Calculated properties

Task: estimate the r2SCAN+U result for GeO7V2 in Pa-3.
Answer: total magnetic moment per atom 0.00 μB/atom

Task: estimate the DFT-r2SCAN result for Ba3O6RhSm in R-3c.
Answer: electron effective mass mn* (density of states) 7.3 m_0, effective density of states in the conduction band at room temperature 5e+20 per cm³, gap to the next-higher conduction band 0.00 eV, effective mass of holes 6.5 m_0, valence-band density-of-states effective mass 12 m_0 and effective density of states at the valence band edge at room temperature 1e+21 per cm³

Q: What does DFT-r2SCAN give for the (311) L12 Ag3In surface (5.0 Å thick film)?
A: The surface formation energy is 0.82 J/m^2.

Task: estimate the DFT-r2SCAN result for Cs5IrO6 in C2/m.
Answer: T_Curie 51 K, mean-field critical temperature 71 K, Weiss constant θ 71 K and magnon bandwidth W 36 meV

Task: estimate the r2SCAN+U result for Co3F5O in P-1.
Answer: calculated smallest valence-to-conduction band separation at the same k-point 1.54 eV

Task: estimate the r2SCAN+U+rVV10 result for Co9Ti3Si16B2O50 in P-1.
Answer: energy of exfoliation 16.3 meV Å⁻²

Q: What does HSE06 with spin–orbit coupling give for zirconium trisulphide in Cmcm?
A: The relaxation-time-normalized electrical conductivity of the undoped crystal at 900 K is 0.00010 ×10¹⁸ per Ω m s.

Task: estimate the DFT-r2SCAN result for Rb2Hf6O13 in C2/m.
Answer: convex hull distance ΔE_hull 11 meV/atom, cohesive energy 7.14 eV atom⁻¹, density 7.38 g/cm3 and DFT+SOC formation energy -3.485 eV atom⁻¹

Task: estimate the r2SCAN with spin–orbit coupling result for Cr5Rh in P4/mmm.
Answer: local orbital moment on Rh for spin quantisation along the c axis -0.041 μB

Task: estimate the DFT-r2SCAN result for NiCuZn2 in Cmmm.
Answer: lightness (L*) 80, CIELAB a* 2, b* (CIELAB color) 5 and CIE 1976 a,b chroma 6

Task: estimate the DFT-r2SCAN result for ordered Mg0.75Zn0.25O in Pm-3m.
Answer: Debye sound velocity 5.69 km/s, highest acoustic velocity v_max over all propagation directions 8.97 km/s, minimum acoustic velocity v_min over all propagation directions 4.57 km/s, polycrystalline specific acoustic impedance ρv_L 38.4 MRayl and Cahill–Watson–Pohl κL,min at room temperature 1.63 W m-1 K-1

Q: What does r2SCAN with HSE06 band edges give for O vacancy in RbDyO2 in R-3m (remark: further charges may be stable)?
A: The E_ZPL (hole capture, initial charge +1) is 2.67 eV, the relaxation energy E_rel (hole capture, initial charge +1) is 0.80 eV, the average vibrational quantum for hole capture by a center of charge +1 is 43 meV, the lower limit on the Huang–Rhys factor for hole capture by a center of charge +1 is 18.8, the classical barrier height Eb for nonradiative h⁺ capture at q = +1 is 1.09 eV and the emission peak energy for radiative hole capture in charge state +1 is 1.87 eV.

Task: estimate the HSE12s result for CSiSn in P-3m1.
Answer: lowest zone-center optical phonon frequency (negative if imaginary) 83.50 cm⁻¹

Q: What does HSE06 with r2SCAN's spin-orbit shift give for a bilayer with WSi2N4 on top of ZrNBr?
A: The calculated band gap Eg of the bottom layer is 2.58 eV and the calculated band gap Eg of the top layer is 2.73 eV.

Task: estimate the r2SCAN+rVV10 shifted to the HSE06 gap result for AuCsSe3Si in C2/m.
Answer: long-wavelength refractive index 2.25, optical permittivity ε_opt 5.07, n at 589 nm 2.37, birefringence in the long-wavelength limit 0.244, birefringence at 589 nm 0.289 and direct-transition absorption onset at α = 1 × 10⁴ cm⁻¹ 3.19 eV

Q: What does optB86b-vdW give for dimolybdenum nitride in I4_1/amd?
A: The site-resolved spin magnetic moment of Mo is 0.00 μB.

Q: What does r2SCAN+rVV10 give for Dy3NpRb3S8 in R-3m?
A: The shortest Np–S distance is 2.71 Å, the shortest Dy–S distance is 2.75 Å and the shortest Rb–S distance is 3.32 Å.

Q: What does DFT-r2SCAN give for FeHf6In2 in P-62m?
A: The electric field gradient Vzz at Fe is 8.26 ×10²¹ V/m², the Fe-site field-gradient asymmetry parameter is 0.01, the electric field gradient Vzz at In is 16.4 ×10²¹ V/m², the In-site field-gradient asymmetry parameter is 0.01, the magnitude of the In quadrupole coupling constant is 306 MHz and the highest ν_NQR(In) is 51.0 MHz.

Q: What does r2SCAN+rVV10 give for TlRuBrCl6 in P1?
A: The electric field gradient Vzz at Tl is 4.84 ×10²¹ V/m², the Tl-site field-gradient asymmetry parameter is 0.52, the electric field gradient Vzz at Ru is 13.0 ×10²¹ V/m², the Ru-site field-gradient asymmetry parameter is 0.21, the magnitude of the Ru quadrupole coupling constant is 145 MHz and the highest ν_NQR(Ru) is 43.1 MHz.

Task: estimate the r2SCAN+U result for chromium monouranate in Pbcn (at T = 600 K).
Answer: phonon frequency below which 50% of the heat is carried for a grain size of 100 nm 77 cm⁻¹ and phonon frequency below which 90% of the heat is carried for a grain size of 100 nm 238 cm⁻¹

Q: What does DFT-r2SCAN give for Y3ScPd4 in Pmmm?
A: The electric field gradient Vzz at Sc is -0.88 ×10²¹ V/m², the Sc-site field-gradient asymmetry parameter is 0.97, the magnitude of the Sc quadrupole coupling constant is 4.71 MHz and the highest ν_NQR(Sc) is 0.907 MHz.

Measurements on Si0.5Ge0.5 (alloy, amorphous) find an optical gap of 1.43 eV (film, hydrogenated a-Si,Ge:H, about 50 at.% Ge, magnetron sputtered, Tauc plot).
Q: What does HSE06@PBE give for the (010) surface of SiGe in Cm (3.9 Å film, hydrogen-capped)?
A: The calculated band-gap energy is 2.80 eV.

Q: What does rSCAN give for CdNiPtZn in I-4m2 (remark: doubtful: it includes the strain energy of another functional's geometry)?
A: The ΔHf is -0.25 eV atom⁻¹.

Q: What does DFT-HSE06 give for La on Sr's site in Sr3In2P4 in Pnnm (site 2a at 0 0 0)?
A: The transition level ε(1+/0) measured from the VBM is 1.32 eV and the transition level ε(1+/0) measured down from the CBM is 0.01 eV.

Task: estimate the DFT-HSE06 result for the (010) surface of LiLa2OsO6 in P21/c (ending in O over O, from the bulk band edges).
Answer: surface ionisation energy 5.87 eV

Q: What does DFT-HSE06 give for Ca on Ga's site next to Mg on Ga's site in beta-Ga2O3 in C2/m (remark: the host may rearrange around Ca_Ga–Mg_Ga(+1); shallow levels aren't counted)?
A: The highest stable charge state is 1 e.

Q: What does DFT-r2SCAN give for Fe2MgP2 in I4/mmm?
A: The lightness (L*) is 72, the CIELAB a* is 0.00, the b* (CIELAB color) is 7 and the CIE 1976 a,b chroma is 7.

Q: What does DFT-r2SCAN give for BO4V in P2_1?
A: The total magnetic moment per atom is 0.00 μB/atom.

Q: What does r2SCAN and r2SCAN+rVV10 give for L-antimony(III) oxide fluoride?
A: The highest longitudinal-optic (LO) polar mode frequency is 664 cm⁻¹.

Q: What does DFT-HSE06 give for the point defect Ge_Si in glassy Zr0.1667Si0.1667O0.6667 (remark: this method failed its lab check; a learned potential made the glass)?
A: The std. dev. of the 0/-1 charge transition level (above VBM, over sites) is 0.20 eV, the std. dev. of the -1/-2 charge transition level (above VBM, over sites) is 0.35 eV and the std. dev. of the 0/-2 charge transition level (above VBM, over sites) is 0.24 eV.

Task: estimate the DFT (LDA) result for LiInTe2 in P-3m1 (at 6 GPa) (remark: without LO-TO splitting).
Answer: top zone-centre optical mode 314 cm⁻¹

Q: What does AMSET (on r2SCAN's bands) give for diarsenic triselenide in C2/m?
A: The electron mobility (μe) of the cell's absorber is 176.3 cm²/(V s) and the hole mobility (μh) of the cell's absorber is 31.4 cm²/(V s).